Simulation summary

crystal & space group & theory & remark & energy of mixing from WNbS2Se2 and WNbS2Te2 in the R3m structure [meV/atom] \\
\hline
WNbS$_{2}$TeSe & Pm, #6 & r²SCAN+rVV10 & doubtful: the cell and its end members may not have kept one structure & -4.663 \\